Calculated properties

- Ni4ZnN (C2/c): r²SCAN average interband contribution to Im(ε) in the 800–2500 nm range 36
- Ba₃Au₄Sb₂ (C2/m, #12): r²SCAN+rVV10 average interband contribution to Im(ε) in the 800–2500 nm range 9.1